RuO2 [P42/mnm]; PBE; unit cell volume (Z = 2) 63.89 Å³
inverse Heusler Fe2CoGe; r²SCAN; unit cell volume 184.5 Å³; number of formula units Z 4
Na4Cd4P2BiSb [Pm, #6]; PBEsol; unit cell volume 296.5 Å³; number of atoms in the cell 12; volume per atom 24.71 Å³
GeSe [P63/mmc]; LDA; unit cell volume (4 atoms) 85.20 Å³; volume per atom 21.30 Å³
Al4PAs2Sb [P3m1]; GFN1-xTB (tight binding); unit cell volume 179.0 Å³; number of atoms in the cell 8
MgPtPd2 [P4/mmm]; r²SCAN; unit cell volume 60.73 Å³; number of atoms in the cell 4
wittichenite (BiCu3S3); r²SCAN+rVV10; unit cell volume (28 atoms) 520.5 Å³; volume per atom 18.59 Å³
strontium chromium manganese oxide Sr2Cr3MnO8 [P2_1, #4]; PBE+U; unit cell volume (Z = 2) 400.4 Å³; volume per atom 14.30 Å³
Mo2CSi [Imm2]; PET-MAD-S 1.6 (machine-learned potential); unit cell volume (Z = 2) 95.62 Å³
Cs4Na2ScGaF12 [R-3m, #166]; r²SCAN; unit cell volume (hexagonal axes, Z = 3) 1050 Å³
Ta-Mn-Mo compound Ta8MnMo [P-1, #2]; TM; unit cell volume (10 atoms) 169.4 Å³
SrCd2PSb [P3m1, #156]; MACE-MPA-0 (machine-learned potential); unit cell volume 139.3 Å³; number of formula units Z 1
zirconium titanium ruthenium nitride ZrTiRu2N4 [Pmmm, #47]; PBEsol; unit cell volume 80.64 Å³; number of formula units Z 1
Sr3CaZr4N8 [C2/m]; MACE-MPA-0 (machine-learned potential); unit cell volume (32 atoms) 461.3 Å³
BaLa3As3S [P4/nmm, #129]; r²SCAN; unit cell volume 489.0 Å³; number of atoms in the cell 16
GeSb2S4 [R-3m, #166]; LDA; unit cell volume (hexagonal axes) 453.3 Å³; number of atoms in the cell 21
lanthanum bismuth aluminum oxide LaBiAl2O6 [R32, #155]; PBE; unit cell volume (hexagonal axes, Z = 3) 333.4 Å³
Ta2Si4C5 [R-3m, #166]; rVV10; unit cell volume (hexagonal axes) 381.3 Å³; number of atoms in the cell 33; volume per atom 11.56 Å³
gallium zirconium nitride GaZrN2 [C2/m, #12]; PBEsol; unit cell volume (8 atoms) 89.95 Å³; volume per atom 11.24 Å³
SrAl2HfO6 [P4/mmm]; PBE; unit cell volume (Z = 1) 103.1 Å³; volume per atom 10.31 Å³
lutetium gallium chloride LuGaCl6 [C2, #5]; HSE06+D3; unit cell volume 431.9 Å³; number of formula units Z 2
NbZr3CN3 [Pmm2]; PBEsol; unit cell volume 93.26 Å³; number of atoms in the cell 8
sodium titanium oxide NaTi5O4 [R3m, #160]; r²SCAN+rVV10; unit cell volume (hexagonal axes) 340.8 Å³; number of atoms in the cell 30; volume per atom 11.36 Å³
K2Li2MoO4 [C2/m]; PBEsol; unit cell volume (Z = 2) 231.3 Å³